## Ag<sub>3</sub>PS<sub>4</sub> (P-43m)
HSE06 results
bulk modulus: 51 GPa

## PtSnHfS<sub>6</sub> (P3m1)
vdW-DF3-opt2 results
volume: 21.1 Å³ per atom

## Ba6MgZnS8 (R32)
MACE-MPA-0 (machine-learned potential) results
lowest optical phonon at the zone centre (negative if imaginary): 44.54 cm⁻¹

## SnPb<sub>3</sub>S<sub>2</sub>Se<sub>2</sub> (Cmmm), at 4 GPa
PBEsol results
remark: without LO-TO splitting
highest zone-center phonon frequency: 234 cm⁻¹

## Ca3Cu3Zn8 (C2/m), Ga substituting for Zn (5-fold site), 1 in 16
r2SCAN results
density of states within about 0.4 eV of the Fermi level: 0.396 states/eV per atom

## SnMg<sub>2</sub>GeN<sub>4</sub> (Pmn2<sub>1</sub>), Ni<sub>Sn</sub> defect
r2SCAN with HSE06 band edges results
emission width at 300 K (hole capture at charge -1): 0.36 eV

## Co3Te4 (C2/m)
r2SCAN results
calculated band gap with spin-orbit coupling: 0.00 eV

## Sr<sub>2</sub>Ba<sub>3</sub>Si<sub>2</sub>N<sub>6</sub> (C2/c)
r2SCAN results
mean electron effective mass: 0.56 electron masses

## AlLu<sub>3</sub>O<sub>6</sub> (R-3)
r2SCAN results
mean Bader charge (Lu): 2.18 e
mean Bader charge (Al): 2.59 e
mean Bader charge (O): -1.52 e

## RuMn<sub>2</sub> (Fd-3m)
r2SCAN results
colour CIELAB (L*): 82
colour CIELAB (a*): 1
colour CIELAB (b*): 1
colour CIELAB (C*): 1

## PtNbHfS<sub>6</sub> (P3m1), +2% uniaxial strain along [11-20]
SCAN+rVV10 results
density of states within about 0.2 eV of the Fermi level: 0.267 states/eV per atom

## CuAu-I ordered InGaAs2 (P-4m2), Si on Ga's site next to a vacancy of In, an ordered alloy
HSE06 results
remark: Si_Ga–v_In(-2) can rearrange into a lower defect; Si_Ga–v_In can rearrange into a lower defect; v_In can rearrange into a lower defect
binding energy (positive if they attract) (Fermi level at the conduction band's bottom): 0.81 eV

## PtCs<sub>2</sub>I<sub>2</sub>Br<sub>4</sub> (I4/mmm)
r2SCAN+rVV10 results
volume: 35.5 Å³ per atom

## NaCaBF<sub>4</sub>SO<sub>4</sub> (I-4m2)
r2SCAN+rVV10 results
bulk modulus: 60 GPa

## SnSrN (P4/nmm)
r2SCAN results
states at Fermi level with spin-orbit coupling: 0.18 per eV per atom

## scheelite-type MoBaO<sub>4</sub> (I4<sub>1</sub>/a), on the r2SCAN structure
r2SCAN0 results
calculated band gap: 6.65 eV
experiment: optical gap = 4.5 eV (scheelite, powder, ball-milled 5 h at 500 rpm, crystallite size 24 nm, UV-Vis absorption)